PET-OMat-S (machine-learned potential) predicts that NbV2 [I41/amd] has a unit cell volume of 183.5 Å³ and a number of formula units Z of 4.
PBE predicts that Co2GeSi [No. 4] has a conventional cell volume of 93.23 Å³ and a number of formula units Z of 2.
r2SCAN gives B3NP2 [No. 156] a unit cell volume (6 atoms) of 58.75 Å³ and a volume per atom of 9.791 Å³.
vdW-DF2 gives A15 AuNb3 a conventional cell volume (8 atoms) of 154.0 Å³ and a volume per atom of 19.25 Å³.
PET-OMAD-S (machine-learned potential) gives sodium zinc antimonide [No. 129] a cell volume V of 142.8 Å³ and a number of formula units Z of 2.
PBEsol gives Li2HOI [No. 62] a unit cell volume (20 atoms) of 373.1 Å³.
r2SCAN gives Zr2Ru5GaSi2 [P4/mbm] a conventional cell volume of 299.8 Å³ and a number of formula units Z of 2.
r2SCAN predicts that InCo4Y [No. 216] has a unit cell volume (24 atoms) of 356.2 Å³.